Simulation summary

| Compound | Space group | Case | Method | E_CBM − E_VBM of the bands used (HSE06+SOC) [eV] |
|---|---|---|---|---|
| ordered Mg₀.₂Zn₀.₈S | I-4, No. 82 | temperature: 600, bands: hse06, carriers: electrons, doping: 19 | r2SCAN's bands fitted to HSE06's (with spin-orbit coupling) | 3.61 |
| BiRhS | P2₁3, No. 198 | - | r2SCAN's bands fitted to HSE06's (with spin-orbit coupling) | 0.75 |